monoclinic MnAsTe$_3$ (C2/m, #12); r2SCAN+rVV10; total magnetic moment: 0.00 μB/formula unit
Co3AgCu3 (I4mm); v2-sregTM (remark: another spin order may be lower); total magnetic moment per formula unit: 5.11 μB
orthorhombic Co$_4$RhNiAl$_6$ (Imm2, #44); r2SCAN (remark: another spin order may be lower); net magnetic moment per formula unit: 2.24 μB
BaSrOI2 (Ima2); r2SCAN; total magnetic moment per formula unit: 0.00 μB
triclinic Gd$_6$CoCl$_{10}$ (P$\bar{1}$, #2); r2SCAN+rVV10; magnetic moment: 0.00 μB/formula unit
orthorhombic Fe$_2$Pd$_4$CuPt (Cmmm, #65); r2SCAN (remark: another spin order may be lower); magnetic moment per formula unit: 8.05 μB
tetragonal CsKNa$_2$Li$_{12}$Si$_4$O$_{16}$ (I4/m, #87); r2SCAN; net magnetic moment: 0.00 μB/formula unit
Fe2Pd7 (Fmmm); HSEsol; total magnetic moment per formula unit: 9.39 μB
tetragonal CrPt$_2$Pd (P4/mmm, #123); r2SCAN (remark: other calculations of this phase find no net moment); net magnetic moment per formula unit: 2.99 μB
trigonal La$_2$BiFe$_3$O$_9$ (P3c1, #158); r2SCAN+U; total magnetic moment per formula unit: 0.00 μB
antiperovskite Ca3SnO (Pm-3m); HSE06; total magnetic moment: 0.00 μB per formula unit
CaBi2Se4 (Pm); r2SCAN; net moment: 0.00 μB per formula unit
Cu3VO5 (P2/m); r2SCAN+U (remark: the magnetic order is undecided); net moment: 1.01 μB per formula unit
tetragonal CaNi$_4$Sn$_2$ (I4/mcm, #140); r2SCAN+rVV10; total spin moment: 0.00 μB/formula unit
monoclinic NaLuO$_2$ (C2/c, #15); r2SCAN; net magnetic moment: 0.00 μB/formula unit
tetragonal Cs$_3$K$_3$Mg$_5$F$_{16}$ (I4mm, #107); r2SCAN+rVV10; magnetic moment: 0.00 μB/formula unit